[PET-OMat-S (machine-learned potential)] intermetallic Pt₂CuAl (P3m1): volume = 14.5 Å³/atom
[DFT (r2SCAN)] barium scandium oxide Ba₂Sc₂O₅ (Pbam): density = 5.24 g/cm³, energy above competing phases = 18 meV/atom, cohesive energy = 6.35 eV/atom
[GW (G0W0 from PBE)] AlBAs₂ (P4̄m2): calculated band gap = 1.17 eV
[r²SCAN+rVV10] YHBr (R3̄m): volume = 20.1 Å³/atom
[DFT-PBEsol] AuLi (P63/mmc): lowest optical phonon at the zone centre (negative if imaginary) = 81.02 cm⁻¹
[PBE+D3(BJ)] W₂S₃Se (Pmn2₁), 2D sheet, 1 ML: cleavage energy = 0.56 J/m2
[r²SCAN+D3] I (Immm): net moment = 0.00 μB/atom
[DFT (r2SCAN)] barium copper arsenide BaCuAs (P6₃/mmc): density = 6.08 g/cm³, energy above competing phases = -38 meV/atom, cohesive energy = 3.84 eV/atom, states at Fermi level = 0.059 per eV per atom
[r²SCAN+rVV10] cadmium iodide CdI₂ (P4₂/nmc): energy of formation = -0.68 eV/atom; vs measured: CdI2 (CdI2 type, P-3m1): formation enthalpy -203 kJ/mol
[hybrid DFT (HSE06)] thallium mercury cadmium selenide Tl₂Hg₂CdSe₄ (C2/m): calculated band gap = 0.49 eV
[r²SCAN+U] lithium nickel iron oxide Li₄NiFe₃O₈ (C2/m): largest atomic moment = 3.98 μB, magnetisation = 0.00 T, lead of parallel spins over the best other order = -5 meV per magnetic atom
[DFT (r2SCAN)] NaCdBi (F-43m): net moment = 0.00 μB/atom
[a learned potential, Reuss's bound at 300 K, on a structure that the potential relaxed and DFT didn't] gadolinium nickel boride Gd₂Ni₃B₆ (Cmmm): Reuss bulk modulus at 300 K by a learned potential = 176.5 GPa
[DFT-PBEsol] tantalum niobium oxide TaNbO₅ (Cmcm) (remark: doubtful: this method may have relaxed the cell to another structure than the given one): calculated smallest direct gap = 1.265 eV
[PET-MAD-S 1.6 (machine-learned potential)] hafnium tin carbide HfSnC₂ (P4̄m2): elastic constant C44 = 63.07 GPa, Poisson's ratio (Hill average) = 0.332, longitudinal speed of sound in a polycrystal = 5.098 km/s, transverse speed of sound in a polycrystal = 2.557 km/s, elastic Debye temperature = 338.8 K
[DFT-PBEsol] rock-salt ScN (Fm3̄m): Poisson's ratio (Hill average) = 0.191, longitudinal speed of sound in a polycrystal = 9.978 km/s, transverse speed of sound in a polycrystal = 6.164 km/s, elastic Debye temperature = 905.1 K; vs measured: Debye temperature 721 K